First-principles data

| Formula | Space group | Theory | Result |
|---|---|---|---|
| Pd3Pt3Au2 | C2/m | r2SCAN | average partial charge on palladium by Bader partitioning 0.11 e; average partial charge on platinum by Bader partitioning -0.09 e; average partial charge on gold by Bader partitioning -0.03 e |
| orthorhombic RhMoTi3 | Cmcm | r2SCAN | average partial charge on titanium by Bader partitioning 1.04 e; average partial charge on molybdenum by Bader partitioning -1.16 e; average partial charge on rhodium by Bader partitioning -1.96 e |
| monoclinic AgIrBa4 | C2/c | r2SCAN | average partial charge on barium by Bader partitioning 0.91 e; average partial charge on iridium by Bader partitioning -2.11 e; average partial charge on silver by Bader partitioning -1.55 e |
| rhombohedral GaAgMg6Ba2 | R-3m | r2SCAN | average partial charge on barium by Bader partitioning 1.08 e; average partial charge on magnesium by Bader partitioning 0.96 e; average partial charge on silver by Bader partitioning -4.07 e; average partial charge on gallium by Bader partitioning -3.88 e |
| manaksite (MnNaKSi4O10) | - | r2SCAN+U | average partial charge on potassium by Bader partitioning 0.89 e; average partial charge on sodium by Bader partitioning 0.90 e; average partial charge on manganese by Bader partitioning 1.56 e; average partial charge on silicon by Bader partitioning 3.33 e; average partial charge on oxygen by Bader partitioning -1.67 e |
| LaY3Ni8 | R3m | r2SCAN | average partial charge on lanthanum by Bader partitioning 1.06 e; average partial charge on yttrium by Bader partitioning 1.49 e; average partial charge on nickel by Bader partitioning -0.69 e |
| hexagonal PtGdAs | P6_3/mmc | r2SCAN | average partial charge on gadolinium by Bader partitioning 1.74 e; average partial charge on platinum by Bader partitioning -1.11 e; average partial charge on arsenic by Bader partitioning -0.63 e |
| orthorhombic Au5Cu6Si | Immm | r2SCAN | average partial charge on copper by Bader partitioning 0.27 e; average partial charge on gold by Bader partitioning -0.36 e; average partial charge on silicon by Bader partitioning 0.17 e |
| CuTaPS5 | P-1 | r2SCAN+rVV10 | average partial charge on copper by Bader partitioning 0.50 e; average partial charge on tantalum by Bader partitioning 1.81 e; average partial charge on phosphorus by Bader partitioning 1.59 e; average partial charge on sulfur by Bader partitioning -0.78 e |
| monoclinic BiBa4AsBr2 | P2/m | r2SCAN+rVV10 | average partial charge on barium by Bader partitioning 1.35 e; average partial charge on bismuth by Bader partitioning -1.78 e; average partial charge on arsenic by Bader partitioning -1.89 e; average partial charge on bromine by Bader partitioning -0.87 e |
| tetragonal IrRuYbGe2 | I-4m2 | r2SCAN | average partial charge on ytterbium by Bader partitioning 1.54 e; average partial charge on ruthenium by Bader partitioning -0.49 e; average partial charge on iridium by Bader partitioning -1.05 e; average partial charge on germanium by Bader partitioning 0.00 e |
| tetragonal Ga4ZnPt3Ca2 | P-4m2 | r2SCAN | average partial charge on calcium by Bader partitioning 1.45 e; average partial charge on platinum by Bader partitioning -1.44 e; average partial charge on zinc by Bader partitioning 0.06 e; average partial charge on gallium by Bader partitioning 0.34 e |
| monoclinic C10H16Cl3N5Os | C2/c | r2SCAN+rVV10 | average partial charge on osmium by Bader partitioning 1.87 e; average partial charge on carbon by Bader partitioning 0.19 e; average partial charge on nitrogen by Bader partitioning -0.77 e; average partial charge on hydrogen by Bader partitioning 0.12 e; average partial charge on chlorine by Bader partitioning -0.58 e |
| monoclinic BiGdBa2O6 | C2/m | r2SCAN | average partial charge on barium by Bader partitioning 1.59 e; average partial charge on gadolinium by Bader partitioning 2.13 e; average partial charge on bismuth by Bader partitioning 2.59 e; average partial charge on oxygen by Bader partitioning -1.32 e |
| NiPd3Ga2 | Ibam | r2SCAN | average partial charge on nickel by Bader partitioning -0.10 e; average partial charge on palladium by Bader partitioning -0.33 e; average partial charge on gallium by Bader partitioning 0.55 e |
| triclinic UTl2Sb2S6 | P-1 | r2SCAN+rVV10 | average partial charge on thallium by Bader partitioning 0.64 e; average partial charge on uranium by Bader partitioning 2.12 e; average partial charge on antimony by Bader partitioning 1.26 e; average partial charge on sulfur by Bader partitioning -0.98 e |
| monoclinic Zn8AuPd3 | C2/m | r2SCAN | average partial charge on palladium by Bader partitioning -0.54 e; average partial charge on gold by Bader partitioning -0.74 e; average partial charge on zinc by Bader partitioning 0.29 e |
| tetragonal CdNaFrSe2 | I-4m2 | r2SCAN+rVV10 | average partial charge on francium by Bader partitioning 0.80 e; average partial charge on sodium by Bader partitioning 0.81 e; average partial charge on cadmium by Bader partitioning 0.65 e; average partial charge on selenium by Bader partitioning -1.13 e |
| hexagonal Zn3Cu2Gd | P6/mmm | r2SCAN | average partial charge on gadolinium by Bader partitioning 1.52 e; average partial charge on copper by Bader partitioning -0.45 e; average partial charge on zinc by Bader partitioning -0.21 e |
| tetragonal MnLi2OF3 | P4_1 | r2SCAN+U | average partial charge on lithium by Bader partitioning 0.91 e; average partial charge on manganese by Bader partitioning 1.89 e; average partial charge on oxygen by Bader partitioning -1.20 e; average partial charge on fluorine by Bader partitioning -0.84 e |
| C5H13N3O3 | P-1 | r2SCAN+rVV10 | average partial charge on carbon by Bader partitioning 0.28 e; average partial charge on hydrogen by Bader partitioning 0.17 e; average partial charge on oxygen by Bader partitioning -0.58 e; average partial charge on nitrogen by Bader partitioning -0.60 e |
| TlGaCr2O8 | P-3m1 | r2SCAN | average partial charge on thallium by Bader partitioning 0.93 e; average partial charge on gallium by Bader partitioning 2.13 e; average partial charge on chromium by Bader partitioning 2.22 e; average partial charge on oxygen by Bader partitioning -0.94 e |
| rhombohedral thallium antimony telluride | R-3m | r2SCAN+rVV10 | average partial charge on thallium by Bader partitioning 0.42 e; average partial charge on antimony by Bader partitioning 0.66 e; average partial charge on tellurium by Bader partitioning -0.54 e |
| triclinic CrK4O4 | P-1 | r2SCAN+U | average partial charge on potassium by Bader partitioning 0.82 e; average partial charge on chromium by Bader partitioning 1.91 e; average partial charge on oxygen by Bader partitioning -1.30 e |